r2SCAN meta-GGA predicts that Sc3FeZn2 in P4/mmm has a 3d-projected electron count per Sc site in the occupied bands of 2.1, a normalized first moment of the occupied Sc 3d projected density of states about EF of -1.46 eV, a 3d-projected electron count per Fe site in the occupied bands of 6.8, a normalized first moment of the occupied Fe 3d projected density of states about EF of -1.97 eV, a 3d-projected electron count per Zn site in the occupied bands of 9.9 and a normalized first moment of the occupied Zn 3d projected density of states about EF of -7.20 eV.
r2SCAN+rVV10 predicts that Ca5CdSe6 in C2/m has a 4d-projected electron count per Cd site in the occupied bands of 10, a Cd 4d-band center vs. VBM (occupied states) of -7.77 eV, a 4p-projected electron count per Se site in the occupied bands of 5.4 and a Se 4p-band center vs. VBM (occupied states) of -1.53 eV.
r2SCAN+U gives CsRb2PuCl5 in Immm a 5p-projected electron count per Cs site in the occupied bands of 6.0, a Cs 5p-band center vs. VBM (occupied states) of -11.58 eV, a 4p-projected electron count per Rb site in the occupied bands of 6.0, a Rb 4p-band center vs. VBM (occupied states) of -13.67 eV, a 6d-projected electron count per Pu site in the occupied bands of 1.1 and a Pu 6d-band center vs. VBM (occupied states) of -6.32 eV.
r2SCAN meta-GGA predicts that La12Y3Sc in P4/mmm has a 3d-projected electron count per Sc site in the occupied bands of 1.5 and a normalized first moment of the occupied Sc 3d projected density of states about EF of -0.80 eV.